Computed values

r²SCAN+rVV10 run on Cs4Ti3S14 [C2/c] finished: electron effective mass = 2.10 mₑ
HSE06+D3 run on MgGeO3 (magnesium metagermanate) [P2_1/m, monoclinic], -1.5% [010] uniaxial strain finished: electron effective mass = 0.39 mₑ